Simulation summary

At the r2SCAN level, Sr2MgPd2Al intermetallic [#72] shows an E_form of -0.59 eV/atom.
According to HSE06, Fr2WF6 (francium tungsten fluoride) [#139] has a size of the largest magnetic moment inside any tungsten atomic sphere of 0.92 Bohr magnetons.
At the PBEsol+D3(BJ) level, Sr3Cu2O5 (strontium copper oxide) [#71] shows a D(E) averaged from about 0.2 eV below to about 0.2 eV above EF of 0.237 states/eV per atom.
At the r2SCAN level, VCr2Si [P42/mmc] shows an ε2 at 0.5 eV excluding the intraband (Drude) term of 45, an ε2 at 0.75 eV excluding the intraband (Drude) term of 37, an ε2 at 1 eV excluding the intraband (Drude) term of 52, an ε2 at 1.25 eV excluding the intraband (Drude) term of 46, an ε2 at 1.5 eV excluding the intraband (Drude) term of 47 and an ε2 at 2 eV excluding the intraband (Drude) term of 39.